Compound	Space group	System	Functional	Result
NiRh2	Immm	-	DFT-PBEsol	wavenumber of the lowest-lying optical phonon at the Brillouin zone centre (negative if imaginary) 160.0 cm^-1; electron-phonon interaction constant lambda 0.354; mean free path le of conduction electrons at room temperature 4.761 nm
ScRuSn	P4/nmm	-	DFT-r2SCAN	nearest-neighbour bond length d(Ru–Sn) 2.71 Å; nearest-neighbour bond length d(Sc–Ru) 2.77 Å
YCuZnAs2	P3m1	temperature: 900, bands: hse06, carriers: electrons, doping: 19	perturbation theory (r2SCAN)	ε∞ (AMSET input) 16.9
Ti3BeB5	R32	-	DFT-r2SCAN	intrinsic resistivity at 300 K 6.8 μΩ-cm